Calculated properties

When the amorphous B0.6Ti0.4O1.7–GaAs interface is calculated with r2SCAN (remark: a learned potential made the glass; this method failed its lab check), the insulator density is 2.313 g/cm³ and the insulator's optical permittivity is 2.945.